Calculated properties

tetragonal Ga6CoSr (space group P4/mmm, No. 123) | r2SCAN meta-GGA | Sr 4d contribution to N(EF) in states per eV per Sr atom 0.31 | Co 3d contribution to N(EF) in states per eV per Co atom 0.94 | Ga 4s contribution to N(EF) in states per eV per Ga atom 0.030 | Ga 4p contribution to N(EF) in states per eV per Ga atom 0.26
orthorhombic CdMg2CaO4 (space group Cmmm, No. 65) | SG4 | cell volume per atom 11.6 Å³/atom